1. Ti4VFe in C2/m: r²SCAN E_above_hull 77 meV atom⁻¹, cohesion energy 4.68 eV atom⁻¹, DOS at EF 0.81 per eV per atom, bare electronic specific heat coefficient γ 11.52 mJ/(mol K²), calculated density 5.41 g/cm^3
2. Cu6Au5Sb in Immm: r²SCAN E_above_hull 50 meV atom⁻¹, cohesion energy 3.59 eV atom⁻¹, DOS at EF 0.29 per eV per atom, bare electronic specific heat coefficient γ 8.2 mJ/(mol K²), calculated density 13.7 g/cm^3, spin-orbit-corrected formation energy per atom -0.008 eV atom⁻¹